Calculated properties

When α′-Ag3In [Pm-3m] is calculated with HSEsol, the lowest q = 0 optical phonon frequency ν_opt (minus sign if imaginary) is 99.17 cm^-1.
We ran r2SCAN on KMg(NH)(NH2) [Pnma] and found that its compression modulus is 20 GPa.
When hexagonal MgRhZn6 [P6/mmm, #191] is calculated with r2SCAN, the density of states at the Fermi level is 0.36 per eV per atom.
When monoclinic AgLaSnTe3 [P2_1/m, #11] is calculated with r2SCAN + SOC (remark: The undoped crystal's own electrons and holes change the coefficient by 10 μV/K or more up to 10¹⁸ per cm³ at 900 K, and the second set's often at heavier doping and lower temperature too. Those values hang on the gap, and on giving electrons and holes the same relaxation time. r2SCAN usually makes a gap too narrow. HSE06 gives these bands a gap of 1.11 eV), the undoped electrical conductivity over relaxation time at 600 K is 0.00056 ×10¹⁸ per Ω m s and the undoped electrical conductivity over relaxation time at 900 K is 0.020 ×10¹⁸ per Ω m s.
We ran r2SCAN+rVV10 with HSE06 band edges on P42/mnm MnF2(100) on R-3c Al2O3(01-12) and found that its valence band offset E_v(film) − E_v(substrate) is 1.82 eV and its conduction band offset E_c(film) − E_c(substrate) is -1.56 eV.
When LaPS [Pnma] (at 600 K) is calculated with r2SCAN (remark: metallic, and in good metals electrons carry most of the heat; the lattice part leaves out scattering by electrons, so may be too high), the κ_ph is 3.2 W/m·K, the κ_L (isotopically pure) is 3.3 W/m·K, the polycrystalline lattice thermal conductivity (100 nm grain size) is 2.6 W/m·K, the lattice thermal diffusivity is 1.8 mm²/s, the C_V/V is 1.77 MJ/(m³ K) and the anharmonic phonon linewidth as a percentage of phonon frequency (weighted by heat capacity) is 2.8.
We ran r2SCAN+rVV10 on monoclinic Cs3HfPu2Te6 [C2/m, #12] and found that its d_NN(Hf–Te) is 2.93 angstrom, its d_NN(Pu–Te) is 3.17 angstrom and its d_NN(Cs–Te) is 3.72 angstrom.
When holes in monoclinic Bi2O10Te2W [C2/c, #15] is calculated with r2SCAN + SOC, the peak relaxation-time-normalized power factor at 300 K is 5.7 ×10¹⁰ W/(m K² s), the peak relaxation-time-normalized power factor at 600 K is 11 ×10¹⁰ W/(m K² s) and the peak relaxation-time-normalized power factor at 900 K is 13 ×10¹⁰ W/(m K² s).
When Ba3PtSe2 [Immm] is calculated with r2SCAN and r2SCAN+rVV10, the ω_LO,max is 166 cm^-1.
We ran HSE06+D3(BJ) on TlGaSSe [P63mc] (+1.2% biaxial strain in the (0001) plane) and found that its computed minimum vertical band gap is 0.773 eV, its strain energy is 3.199 meV atom⁻¹ and its direction-averaged in-plane stress σ_ip (positive for tension) is 1.672 GPa.
We ran r2SCAN+rVV10 on a film of tetragonal Gd2BiO2(001) on cubic NaCl(100), lattice match 2 (remark: this method failed a lab check: work of separation) and found that its work of separation is 0.209 J m⁻².
When cubic Al16Sb15Te [I-43m, #217] is calculated with r2SCAN, the atomic volume is 29.5 Å3/atom.